First-principles data

DFT-r2SCAN predicts that a neutral Vac_Co center in L21 Co2FeAl (at the Co-rich extreme) has a unrelaxed formation energy of 2.16 eV and a change of net moment of -1.6 μB. DFT-r2SCAN gives a neutral Vac_Al center in Co6GaAl5 [Cmmm, orthorhombic] (4i site at (0, 0.17, 0), Al-rich conditions) (remark: ends as Co on Al's site beside a vacancy of Co) a unrelaxed formation energy of 3.50 eV and a change of net moment of 2 μB.